First-principles data

r²SCAN+U predicts that NiCrO4·H2O (C2/c) has a mean vibrational wavenumber of the Ni sublattice of 213 cm-1, a mean vibrational wavenumber of the Cr sublattice of 450 cm-1, a mean vibrational wavenumber of the O sublattice of 449 cm-1 and a mean vibrational wavenumber of the H sublattice of 1693 cm-1. r2SCAN meta-GGA predicts that the 99Ru Mössbauer spectrum of Y3Ru2Ge7 (Cmmm) has an isomer shift at Ru nuclei with respect to a metallic Ru absorber of -0.29 mm/s, an e²qQ for Ru of -0.21 mm/s, a zz component of the Ru electric-field-gradient tensor in its principal axis system of -2.68 ×10²¹ V/m² and an EFG asymmetry (Ru) of 0.66. DFT-LDA gives rhombohedral CuCNSe (R3m, #160) a min. optical phonon freq. at Γ (imag. as negative) of 122.3 cm-1. r²SCAN+U+rVV10 gives tetragonal K2CoI5 (potassium cobalt iodide) (I4mm, #107) a V/N of 39.9 Å³ per atom.